DFT results

orthorhombic AsF3 (Pna2_1, orthorhombic)
functional: r²SCAN+rVV10
hole effective mass along [010]: 1.7 m_0
hole effective mass along the c axis: 1.8 m_0
hole effective mass along a: 2.9 m_0

trigonal RbPbPrBr6 (rubidium lead praseodymium bromide) (P-31c, trigonal)
functional: r²SCAN+rVV10
hole effective mass m_h* in the (001) plane: 10 m_0
hole effective mass along the c axis: 8.8 m_0

tetragonal TlPb2Ta3O10 (thallium lead tantalum oxide) (P4/mmm, tetragonal)
functional: r²SCAN
hole effective mass m_h* in the (001) plane: 0.51 m_0
hole effective mass along the c axis: 3.5 m_0

CaPuCl6 (R-3)
functional: r²SCAN+rVV10
hole effective mass m_h* in the (001) plane: 7.4 m_0
hole effective mass along the c axis: 1.7 m_0

monoclinic ZnCoP2O7 (P2_1/c, monoclinic)
functional: r²SCAN+U
hole band mass in a direction inclined at 9° to [100]: 25 m_0
hole effective mass along [010]: 39 m_0

triclinic C13H14N6O3 (P-1, triclinic)
functional: r²SCAN+rVV10
hole effective mass at 7° from the normal to the bc plane: 8.2 m_0
hole effective mass along a direction 13° from [011]: 22 m_0
hole effective mass along a direction 8° from [01−1]: 48 m_0

triclinic BiXeF9 (P-1, triclinic)
functional: r²SCAN+rVV10
m_h* (3° from b): 7.5 m_0

trigonal MgSiF6 (P-31c, trigonal)
functional: r²SCAN
hole effective mass m_h* in the (001) plane: 35 m_0
hole effective mass along the c axis: 7.0 m_0

Rb3P (P63/mmc)
functional: r²SCAN+rVV10
hole effective mass m_h* in the (001) plane: 2.3 m_0
hole effective mass along the c axis: 3.4 m_0

BaTiS4 (C2/c)
functional: r²SCAN+rVV10
hole band mass in a direction inclined at 3° to [100]: 0.57 m_0
effective mass of holes at 3° to the ab-plane normal: 3.4 m_0
hole effective mass along [010]: 6.2 m_0

tetragonal LaYCr2O8 (lanthanum yttrium chromium oxide) (I-4m2, tetragonal)
functional: r²SCAN+U
hole effective mass along the c axis: 2.0 m_0

NaYb(CO3)2 (Pmc21)
functional: r²SCAN
hole effective mass along a: 1.6 m_0
hole effective mass along [010]: 8.7 m_0
hole effective mass along the c axis: 17 m_0

trigonal LiInSnCl6 (lithium indium tin chloride) (P-31c, trigonal)
functional: r²SCAN+rVV10
hole effective mass m_h* in the (001) plane: 1.2 m_0
hole effective mass along the c axis: 0.60 m_0

KZnSeF (P63mc)
functional: r²SCAN
hole effective mass m_h* in the (001) plane: 0.55 m_0

rhombohedral Tl2PbBeCl6 (thallium lead beryllium chloride) (R3, rhombohedral)
functional: r²SCAN+rVV10
hole effective mass m_h* in the (001) plane: 5.6 m_0
hole effective mass along the c axis: 3.2 m_0

monoclinic Na3LiMn2O6 (sodium lithium manganese oxide) (C2/m, monoclinic)
functional: r²SCAN+U
hole effective mass along [010]: 7.1 m_0
hole band mass in a direction inclined at 5° to [100]: 8.2 m_0
effective mass of holes at 5° to the ab-plane normal: 13 m_0

rhombohedral Ba4CoRe2O12 (barium cobalt rhenium oxide) (R-3m, rhombohedral)
functional: r²SCAN+U
hole effective mass m_h* in the (001) plane: 2.5 m_0

C16H17N3O3 (P-1)
functional: r²SCAN+rVV10
hole band mass in a direction inclined at 4° to [100]: 6.8 m_0
m_h* (3° from b): 23 m_0

monoclinic NaAlTeS (Cc, monoclinic)
functional: r²SCAN+rVV10
hole effective mass along [010]: 1.0 m_0
effective hole mass along a direction tilted 8° from the c axis: 2.4 m_0
hole effective mass at 8° from the normal to the bc plane: 2.7 m_0

monoclinic AlNbO4 (C2/m)
functional: r²SCAN
hole band mass in a direction inclined at 35° to [100]: 6.5 m_0
hole effective mass along [010]: 6.9 m_0
effective mass of holes at 35° to the ab-plane normal: 8.6 m_0

monoclinic NaMg2In2Cl7 (sodium magnesium indium chloride) (C2/m, monoclinic)
functional: r²SCAN+rVV10
hole effective mass along [010]: 0.95 m_0
hole effective mass along a: 1.2 m_0

monoclinic Y2Ag2Se3S (Cm, monoclinic)
functional: r²SCAN
hole effective mass along [010]: 0.55 m_0
hole effective mass along a direction 30° from [101]: 0.60 m_0
hole effective mass along a direction 11° from [10−1]: 0.65 m_0

triclinic RbCo(SO4)2 (P-1, triclinic)
functional: r²SCAN+U
hole band mass in a direction inclined at 14° to [100]: 4.6 m_0
hole effective mass along a direction 6° from [01−1]: 9.1 m_0
hole effective mass m_h* at 25° from the b* axis: 16 m_0

orthorhombic K3NaSe4 (potassium sodium selenide) (Immm, orthorhombic)
functional: r²SCAN+rVV10
hole effective mass along [010]: 1.1 m_0
hole effective mass along a: 1.4 m_0
hole effective mass along the c axis: 3.9 m_0